{"formula": "B16 Ir19 Mg10", "sg": "I-43m, No. 217", "xc": "DFT-r2SCAN", "minimum Ir–B interatomic distance [Å]": 2.04, "minimum Mg–B interatomic distance [Å]": 2.54}
{"formula": "Al1 Mn2 O4", "sg": "Pnma, No. 62", "xc": "r²SCAN+U", "minimum Al–O interatomic distance [Å]": 1.71, "minimum Mn–O interatomic distance [Å]": 1.95}
{"formula": "Ba2 Ni5 Sn4", "sg": "C2/m, No. 12", "xc": "DFT-r2SCAN", "distance between nearest nickel atoms [Å]": 2.44, "minimum Ni–Sn interatomic distance [Å]": 2.48, "minimum Ba–Ni interatomic distance [Å]": 3.37}
{"formula": "Au2 Ca1 Ga4", "sg": "Pnma, No. 62", "xc": "DFT-r2SCAN", "minimum Au–Ga interatomic distance [Å]": 2.62, "minimum Ca–Ga interatomic distance [Å]": 3.06}
{"formula": "Ba2 La1 O6 V1", "sg": "Fm-3m, No. 225", "xc": "DFT-r2SCAN", "minimum V–O interatomic distance [Å]": 1.89, "minimum La–O interatomic distance [Å]": 2.35, "minimum Ba–O interatomic distance [Å]": 3.01}
{"formula": "Sc5CoIn4", "sg": "P4/mmm", "xc": "DFT-r2SCAN", "minimum Sc–Co interatomic distance [Å]": 2.74, "minimum Sc–In interatomic distance [Å]": 3.10}
{"formula": "Ge1 O9 P1 Pr3", "sg": "P21/c, No. 14", "xc": "DFT-r2SCAN", "minimum P–O interatomic distance [Å]": 1.53, "minimum Ge–O interatomic distance [Å]": 1.73, "minimum Pr–O interatomic distance [Å]": 2.37}
{"formula": "P1 Pt3 Y2", "sg": "Fmmm, No. 69", "xc": "DFT-r2SCAN", "minimum Pt–P interatomic distance [Å]": 2.31, "minimum Y–Pt interatomic distance [Å]": 3.05}
{"formula": "Eu1 Fe1 H6 Na1", "sg": "F-43m, No. 216", "xc": "DFT-r2SCAN", "minimum Fe–H interatomic distance [Å]": 1.59, "minimum Eu–H interatomic distance [Å]": 2.52, "minimum Na–H interatomic distance [Å]": 2.52}
{"formula": "Cs3PdO2", "sg": "Pnnm", "xc": "r²SCAN+rVV10", "minimum Pd–O interatomic distance [Å]": 1.94, "minimum Cs–O interatomic distance [Å]": 2.88}
{"formula": "Mg8AuZn2", "sg": "Immm", "xc": "DFT-r2SCAN", "minimum Mg–Zn interatomic distance [Å]": 2.80, "minimum Mg–Au interatomic distance [Å]": 2.82, "distance between nearest magnesium atoms [Å]": 2.94}
{"formula": "C26H32Cl2N4NiO2", "sg": "P-1, No. 2", "xc": "r²SCAN+rVV10", "minimum H–O interatomic distance [Å]": 0.98, "minimum N–H interatomic distance [Å]": 1.01, "minimum H–C interatomic distance [Å]": 1.08, "distance between nearest carbon atoms [Å]": 1.39, "minimum Ni–O interatomic distance [Å]": 2.05, "minimum H–Cl interatomic distance [Å]": 2.13}
{"formula": "As1 B2 Cr5", "sg": "I4/mcm, No. 140", "xc": "DFT-r2SCAN", "distance between nearest boron atoms [Å]": 1.89, "minimum Cr–B interatomic distance [Å]": 2.18, "minimum Cr–As interatomic distance [Å]": 2.47}
{"formula": "Al1 Fe1 Mg1 O4", "sg": "P4122, No. 91", "xc": "r²SCAN+U", "minimum Al–O interatomic distance [Å]": 1.79, "minimum Fe–O interatomic distance [Å]": 2.00, "minimum Mg–O interatomic distance [Å]": 2.05}
{"formula": "La3 Rh1 Sb1", "sg": "Pnma, No. 62", "xc": "r²SCAN+rVV10", "minimum La–Rh interatomic distance [Å]": 2.56, "minimum La–Sb interatomic distance [Å]": 3.36}
{"formula": "F7 Sb1 Sr1", "sg": "P-1, No. 2", "xc": "DFT-r2SCAN", "minimum Sb–F interatomic distance [Å]": 1.87, "minimum Sr–F interatomic distance [Å]": 2.42}
{"formula": "Mn5O9F", "sg": "P1", "xc": "r²SCAN+U+rVV10", "minimum Mn–O interatomic distance [Å]": 1.84, "minimum Mn–F interatomic distance [Å]": 1.98}
{"formula": "Au1 Hf1 Pd1 Ti1", "sg": "P4mm, No. 99", "xc": "DFT-r2SCAN", "minimum Ti–Au interatomic distance [Å]": 2.72, "minimum Hf–Pd interatomic distance [Å]": 2.76}
{"formula": "Be13 Tm1", "sg": "Fm-3c, No. 226", "xc": "DFT-r2SCAN", "distance between nearest beryllium atoms [Å]": 2.13, "minimum Tm–Be interatomic distance [Å]": 2.98}
{"formula": "Au5 Pd6 Sc1", "sg": "Immm, No. 71", "xc": "DFT-r2SCAN", "minimum Pd–Au interatomic distance [Å]": 2.78, "minimum Sc–Pd interatomic distance [Å]": 2.78}
{"formula": "Cd1 Np3 O12 Rb4", "sg": "Im-3m, No. 229", "xc": "DFT-r2SCAN", "minimum Np–O interatomic distance [Å]": 1.94, "minimum Cd–O interatomic distance [Å]": 2.36, "minimum Rb–O interatomic distance [Å]": 3.03}
{"formula": "As2 Fe1 Mo1", "sg": "Pmc21, No. 26", "xc": "DFT-r2SCAN", "minimum Fe–As interatomic distance [Å]": 2.44, "minimum Mo–As interatomic distance [Å]": 2.49}
{"formula": "Hf1 N2 Sr1", "sg": "P4/nmm, No. 129", "xc": "DFT-r2SCAN", "minimum Hf–N interatomic distance [Å]": 1.99, "minimum Sr–N interatomic distance [Å]": 2.53}
{"formula": "C8H6O5Zn", "sg": "C2/c, No. 15", "xc": "r²SCAN+rVV10", "minimum H–O interatomic distance [Å]": 0.99, "minimum H–C interatomic distance [Å]": 1.08, "minimum C–O interatomic distance [Å]": 1.27, "distance between nearest carbon atoms [Å]": 1.38, "minimum Zn–O interatomic distance [Å]": 1.95}
{"formula": "Br6 I2 Pd1 Rb1", "sg": "P1, No. 1", "xc": "r²SCAN+rVV10", "minimum Pd–Br interatomic distance [Å]": 2.45, "minimum I–Br interatomic distance [Å]": 2.69, "minimum Rb–Br interatomic distance [Å]": 3.42}
{"formula": "F10 Np1 Rb4", "sg": "I4/m, No. 87", "xc": "r²SCAN+U", "minimum Np–F interatomic distance [Å]": 2.14, "minimum Rb–F interatomic distance [Å]": 2.68}
{"formula": "Au2 U1", "sg": "P6/mmm, No. 191", "xc": "DFT-r2SCAN", "distance between nearest gold atoms [Å]": 2.77, "distance between nearest uranium atoms [Å]": 3.15}
{"formula": "Cs3Tb2TmS6", "sg": "C2/m", "xc": "r²SCAN+rVV10", "minimum Tm–S interatomic distance [Å]": 2.73, "minimum Tb–S interatomic distance [Å]": 2.77, "minimum Cs–S interatomic distance [Å]": 3.44}
{"formula": "Ag3 Bi4 Ca1 Sr2", "sg": "P-4m2, No. 115", "xc": "r²SCAN+rVV10", "minimum Ag–Bi interatomic distance [Å]": 2.76, "minimum Ca–Bi interatomic distance [Å]": 3.06, "minimum Sr–Ag interatomic distance [Å]": 3.65}
{"formula": "Au1 Ge1 Mg2", "sg": "P4/mmm, No. 123", "xc": "DFT-r2SCAN", "minimum Mg–Au interatomic distance [Å]": 2.89, "minimum Mg–Ge interatomic distance [Å]": 2.89}
{"formula": "K3 Np1 O8 P2", "sg": "P21/m, No. 11", "xc": "DFT-r2SCAN", "minimum P–O interatomic distance [Å]": 1.52, "minimum Np–O interatomic distance [Å]": 2.37, "minimum K–O interatomic distance [Å]": 2.67}
{"formula": "Ag2 Cl6 In1 K1", "sg": "R3, No. 146", "xc": "r²SCAN+rVV10", "minimum In–Cl interatomic distance [Å]": 2.53, "minimum Ag–Cl interatomic distance [Å]": 2.68, "minimum K–Cl interatomic distance [Å]": 2.98}